{"formula": "β-cobalt", "xc": "PBEsol", "volume of the conventional unit cell (4 atoms) [Å³]": 41.64, "volume per atom [Å³]": 10.41}
{"formula": "LiBiSe", "sg": "P21/m", "xc": "PBEsol", "volume of the conventional unit cell [Å³]": 158.1, "number of atoms in the cell": 6}
{"formula": "Nb₃Bi₂N", "sg": "I4/mmm", "xc": "r2SCAN", "volume of the conventional unit cell (Z = 2) [Å³]": 250.4, "volume per atom [Å³]": 20.87}
{"formula": "gray tin (tin)", "xc": "r2SCAN+rVV10", "volume of the conventional unit cell [Å³]": 279.2, "number of atoms in the cell": 8}
{"formula": "3R-molybdenum disulphide", "xc": "GFN1-xTB (tight binding)", "remark": "doubtful: it relaxed to a cell whose proportions differ from the given one's by over 8%", "volume of the conventional unit cell (hexagonal axes, 9 atoms) [Å³]": 160.1}
{"formula": "TaIrBe", "sg": "Pnma", "xc": "PBEsol", "volume of the conventional unit cell [Å³]": 157.7, "number of atoms in the cell": 12, "volume per atom [Å³]": 13.14}
{"formula": "In₇OsV₈O₃₂", "sg": "C2/m", "xc": "HSE06", "volume of the conventional unit cell (96 atoms) [Å³]": 1292}
{"formula": "Li2TaNbO6", "sg": "R3", "xc": "PBEsol", "volume of the conventional unit cell (hexagonal axes, 30 atoms) [Å³]": 318.7, "volume per atom [Å³]": 10.62}
{"formula": "TiTeF₈", "sg": "P2₁/c", "xc": "r2SCAN+rVV10", "volume of the conventional unit cell (40 atoms) [Å³]": 556.0}
{"formula": "hambergite (Be₂(BO₃)(OH))", "xc": "r2SCAN+rVV10", "volume of the conventional unit cell (64 atoms) [Å³]": 516.5, "volume per atom [Å³]": 8.070}
{"formula": "MgVSe2", "sg": "C2/m", "xc": "PBEsol", "volume of the conventional unit cell (8 atoms) [Å³]": 150.1, "volume per atom [Å³]": 18.76}
{"formula": "Nb3MoCo12", "sg": "P4/mmm", "xc": "PBE", "volume of the conventional unit cell (16 atoms) [Å³]": 189.4}
{"formula": "VIr2NbO8", "sg": "Cmm2", "xc": "PET-OMat-S (machine-learned potential)", "volume of the conventional unit cell [Å³]": 270.0, "number of atoms in the cell": 24}
{"formula": "MnCo₄Ga₅", "sg": "P4/mmm", "xc": "PBEsol", "volume of the conventional unit cell [Å³]": 117.2, "number of formula units Z": 1}
{"formula": "ZrNb₄N₅", "sg": "Immm", "xc": "PET-MAD-S 1.6 (machine-learned potential)", "volume of the conventional unit cell (20 atoms) [Å³]": 222.2}
{"formula": "ZrPt₂SSe₅", "sg": "P3m1", "xc": "rVV10", "volume of the conventional unit cell [Å³]": 204.1, "number of formula units Z": 1, "volume per atom [Å³]": 22.68}
{"formula": "SmSF", "sg": "P4/nmm", "xc": "r2SCAN+rVV10", "volume of the conventional unit cell [Å³]": 102.7, "number of formula units Z": 2, "volume per atom [Å³]": 17.11}
{"formula": "tetraarsenic pentasulfide", "sg": "P2₁/m", "xc": "r2SCAN+rVV10", "volume of the conventional unit cell [Å³]": 453.1, "number of formula units Z": 2}
{"formula": "bismuth niobate", "sg": "C2/c", "xc": "PBEsol", "volume of the conventional unit cell (24 atoms) [Å³]": 312.0}
{"formula": "TiNbCP", "sg": "P4/mmm", "xc": "PBEsol", "volume of the conventional unit cell [Å³]": 51.76, "number of atoms in the cell": 4}
{"formula": "LaCoZn₂Ga", "sg": "P4/mmm", "xc": "r2SCAN", "volume of the conventional unit cell [Å³]": 95.90, "number of formula units Z": 1, "volume per atom [Å³]": 19.18}
{"formula": "CaOsO2Se", "sg": "P4/mmm", "xc": "PBE", "volume of the conventional unit cell [Å³]": 83.80, "number of atoms in the cell": 5}
{"formula": "Co2FeAl", "sg": "P4/mmm", "xc": "PBE", "volume of the conventional unit cell (Z = 1) [Å³]": 46.84}
{"formula": "LiCuPu₂S₅", "sg": "Cmc2₁", "xc": "r2SCAN", "volume of the conventional unit cell [Å³]": 673.6, "number of atoms in the cell": 36}
{"formula": "CdI2-type vanadium ditelluride", "xc": "PBE+D3(BJ)", "volume of the conventional unit cell (Z = 1) [Å³]": 70.29, "volume per atom [Å³]": 23.43}
{"formula": "ZrGeTe₄", "sg": "Cmc2₁", "xc": "OFR2", "volume of the conventional unit cell (24 atoms) [Å³]": 708.2, "volume per atom [Å³]": 29.51}
{"formula": "PbGe", "sg": "R-3m", "xc": "LDA", "volume of the conventional unit cell (hexagonal axes) [Å³]": 307.9, "number of atoms in the cell": 12, "volume per atom [Å³]": 25.65}
{"formula": "Cs2Hg2ThI6", "sg": "C2/m", "xc": "r2SCAN+rVV10", "volume of the conventional unit cell [Å³]": 1024, "number of formula units Z": 2}
{"formula": "BaTm2Se4", "sg": "Pnma", "xc": "r2SCAN+rVV10", "volume of the conventional unit cell [Å³]": 776.2, "number of atoms in the cell": 28}
{"formula": "Y₃Mn₄Sn₄", "sg": "Immm", "xc": "PBEsol", "volume of the conventional unit cell (22 atoms) [Å³]": 454.8}
{"formula": "HfFe2Si2", "sg": "Pbcm", "xc": "r2SCAN", "volume of the conventional unit cell [Å³]": 263.0, "number of formula units Z": 4, "volume per atom [Å³]": 13.15}
{"formula": "Cs₃Na₂YF₉", "sg": "P-3m1", "xc": "r2SCAN", "volume of the conventional unit cell [Å³]": 275.4, "number of atoms in the cell": 15}